Simulation summary

r2SCAN run on Ta2GaN [P63/mmc] finished: volume of the unit cell = 109.0 Å³, number of formula units Z = 2, volume per atom = 13.62 Å³
PBE run on double perovskite Sr2GaTaO6 [Fm-3m] finished: unit cell volume = 507.4 Å³, number of atoms in the cell = 40
r2SCAN run on Sc6Ni2Ga [Immm] finished: unit-cell volume = 705.6 Å³, number of atoms in the cell = 36
SevenNet-0 (machine-learned potential) run on Mg2FeBr6 [Fm-3m] finished: conventional cell volume (Z = 4) = 894.4 Å³
PET-OMAD-S (machine-learned potential) run on Ge finished: unit cell volume (8 atoms) = 182.4 Å³
PBEsol run on PtO [F-43m] finished: conventional cell volume = 114.2 Å³, number of atoms in the cell = 8, volume per atom = 14.28 Å³
PBEsol run on AuAlTe2 [P-3m1] finished: unit cell volume = 95.37 Å³, number of formula units Z = 1
PET-MAD-S 1.6 (machine-learned potential) run on Nb8Au [I4/mmm] finished: unit-cell volume = 325.7 Å³, number of atoms in the cell = 18
vdW-DF3-opt2 run on KCuC2 [P4/mmm] finished: volume of the unit cell (4 atoms) = 86.11 Å³, volume per atom = 21.53 Å³
PBE run on GeSi2 [Cm] finished: volume of the conventional unit cell = 516.5 Å³, number of atoms in the cell = 24
r2SCAN run on PrNiAs [P63/mmc] finished: cell volume V (Z = 4) = 239.9 Å³, volume per atom = 19.99 Å³
PBEsol run on Ba4AsCl5 [Immm] finished: cell volume V (Z = 2) = 701.1 Å³, volume per atom = 35.05 Å³
PBEsol run on CrRuFe2 [P4/mmm] (remark: doubtful) finished: unit-cell volume = 45.51 Å³, number of formula units Z = 1
r2SCAN run on Zr3TlN [Cmcm] finished: unit-cell volume (Z = 4) = 373.6 Å³
rVV10 run on MgTi2Co3 [P4/mmm] finished: unit-cell volume = 81.33 Å³, number of formula units Z = 1
r2SCAN run on LaMgCuGa2 [I-4m2] finished: cell volume (10 atoms) = 204.4 Å³, volume per atom = 20.44 Å³